Formula; Symmetry; Method; Remark; Result
triclinic Fe3Al2Si3; P-1; r2SCAN with HSE06 band edges; -; "p-type Fermi-level pinning energy relative to the valence band maximum -0.03 eV; n-type pinning energy below the conduction band minimum 0.53 eV"
orthorhombic Ga3Al2P3S3; Pmm2; r2SCAN with HSE06 band edges; -; "p-type Fermi-level pinning energy relative to the valence band maximum 0.46 eV; n-type pinning energy below the conduction band minimum 0.06 eV"
tetragonal BiOCl; P4/nmm; r2SCAN+rVV10 with HSE06 band edges; -; "p-type Fermi-level pinning energy relative to the valence band maximum 0.83 eV; n-type pinning energy below the conduction band minimum 0.21 eV"
monoclinic TlSbP2S6; P21; r2SCAN+rVV10 with HSE06 band edges; -; p-type Fermi-level pinning energy relative to the valence band maximum 0.51 eV
tetragonal BaSm2PtO5; P4/mbm; r2SCAN with HSE06 band edges; only lower bounds; "p-type Fermi-level pinning energy relative to the valence band maximum 0.27 eV; n-type pinning energy below the conduction band minimum 1.71 eV"
rhombohedral BiSb3Te6; R-3m; r2SCAN+rVV10 with HSE06 band edges; -; "p-type Fermi-level pinning energy relative to the valence band maximum -0.46 eV; n-type pinning energy below the conduction band minimum 0.12 eV"
monoclinic HfSnSi2O7; C2; r2SCAN with HSE06 band edges; only lower bounds; "p-type Fermi-level pinning energy relative to the valence band maximum 1.14 eV; n-type pinning energy below the conduction band minimum 2.26 eV"
monoclinic Cu2Al2SeS3; C2; r2SCAN with HSE06 band edges; -; "p-type Fermi-level pinning energy relative to the valence band maximum -0.09 eV; n-type pinning energy below the conduction band minimum 1.33 eV"
triclinic CuC3NH4I; P-1; r2SCAN+rVV10 with HSE06 band edges; -; "p-type Fermi-level pinning energy relative to the valence band maximum -0.10 eV; n-type pinning energy below the conduction band minimum 0.42 eV"
K3OI; Pm-3m; r2SCAN+rVV10 with HSE06 band edges; only lower bounds; "p-type Fermi-level pinning energy relative to the valence band maximum -0.38 eV; n-type pinning energy below the conduction band minimum -0.38 eV"
orthorhombic lithium metagermanate (Li2GeO3); Cmc21; r2SCAN with HSE06 band edges; only lower bounds; p-type Fermi-level pinning energy relative to the valence band maximum 1.31 eV
antifluorite Mg2Ge; Fm-3m; r2SCAN with HSE06 band edges; -; "p-type Fermi-level pinning energy relative to the valence band maximum -0.58 eV; n-type pinning energy below the conduction band minimum -0.65 eV"
monoclinic Sr2Bi2O2S3; C2/m; r2SCAN with HSE06 band edges; -; "p-type Fermi-level pinning energy relative to the valence band maximum 0.85 eV; n-type pinning energy below the conduction band minimum 0.30 eV"